| compound | symmetry | functional | remark | result |
|---|---|---|---|---|
| As1 K2 Tl1 | Amm2 | SevenNet-0 (machine-learned potential) | - | conventional cell volume (8 atoms) 300.6 Å³ |
| Ca1 Mn1 O1 S1 | Cmc2_1 | PET-OMat-S (machine-learned potential) | not the ground state | volume of the conventional unit cell (Z = 4) 306.0 Å³ |
| Mn1 O2 Se2 Sr2 Zn1 | Cm | DFT (PBEsol) | - | cell volume V (16 atoms) 323.7 Å³ |
| Ge1 Rh2 Zn1 | Fm-3m | MACE-MPA-0 (machine-learned potential) | - | unit-cell volume 220.8 Å³; number of atoms in the cell 16 |
| tetragonal Nb3Si | - | DFT (r2SCAN) | - | unit cell volume 544.6 Å³; number of atoms in the cell 32; volume per atom 17.02 Å³ |
| Mo2S3Te | Cm | PET-OMat-S+D3(BJ) (machine-learned potential) | - | volume of the unit cell 228.8 Å³; number of atoms in the cell 12 |
| Ga3B3As4P2 | P3m1 | PET-MAD-S 1.6 (machine-learned potential) | - | unit-cell volume (12 atoms) 206.4 Å³ |
| PbSnS2 | Amm2 | PET-OMAD-S (machine-learned potential) | - | cell volume (8 atoms) 192.3 Å³ |
| Ga1 P1 S2 Se2 | C2 | DFT (LDA) | - | unit cell volume (Z = 2) 271.8 Å³ |
| PbLa2Nb2O9 | I4/mmm | MACE-MPA-0 (machine-learned potential) | - | unit cell volume (Z = 2) 408.0 Å³; volume per atom 14.57 Å³ |
| Cs2 Hg3 S4 | Ibam | rev-vdW-DF2 | - | volume of the unit cell 1062 Å³; number of atoms in the cell 36 |
| La1 Nd1 O3 | P3m1 | DFT (PBE) | - | unit cell volume (5 atoms) 79.94 Å³ |
| Al4 As2 N1 P1 | Pm | DFT (PBEsol) | - | unit cell volume (8 atoms) 147.6 Å³ |
| epsilon-TiH2 | I4/mmm | PET-OMat-S (machine-learned potential) | - | cell volume V 43.12 Å³; number of formula units Z 2; volume per atom 7.187 Å³ |
| Co2 Ni1 W1 | P4/mmm | vdW-DF-C09 | - | unit cell volume (4 atoms) 45.42 Å³ |
| Mo7 Ta1 | P2/m | PET-OMat-S (machine-learned potential) | - | unit cell volume (Z = 1) 128.5 Å³; volume per atom 16.06 Å³ |
| Co1 Ni3 Sc6 Zn2 | I4mm | r2SCAN+rVV10 | - | volume of the conventional unit cell 389.2 Å³; number of atoms in the cell 24 |
| Ba2 O6 Sr1 Te1 | C2/m | hybrid DFT (HSE06) | - | unit-cell volume 316.6 Å³; number of atoms in the cell 20 |
| Br1 Cl3 Hg1 K2 | R-3m | r2SCAN+rVV10 | - | volume of the conventional unit cell (hexagonal axes) 1371 Å³; number of formula units Z 6 |
| Cs1 F5 Si1 | Cmc2_1 | DFT (PBE) | - | conventional cell volume 530.0 Å³; number of atoms in the cell 28 |
| Hf2 O3 | C2/m | PET-OMAD-S (machine-learned potential) | - | cell volume V (Z = 4) 250.8 Å³ |
| MgCdSnGeO6 | R3 | DFT (PBEsol) | - | conventional cell volume (hexagonal axes) 329.0 Å³; number of formula units Z 3 |
| Ba11 Nb6 S28 | P1 | r2SCAN+rVV10 | - | volume of the unit cell 1146 Å³; number of atoms in the cell 45 |
| Ba2 H4 Ni1 | I4/mmm | DFT (r2SCAN) | - | unit cell volume (Z = 2) 238.2 Å³; volume per atom 17.01 Å³ |